First-principles data

Electron carriers in tetragonal LiBa₄CuO₄(CO₃)₂ (I4̄2m) was studied in HSE06+SOC, where its thermopower S with 1e+18 carriers/cm³ at 300 K equals -622 μV K⁻¹, its thermopower S with 1e+19 carriers/cm³ at 300 K equals -424 μV K⁻¹, its thermopower S with 1e+20 carriers/cm³ at 300 K equals -226 μV K⁻¹ and its thermopower S with 1e+21 carriers/cm³ at 300 K equals -51 μV K⁻¹.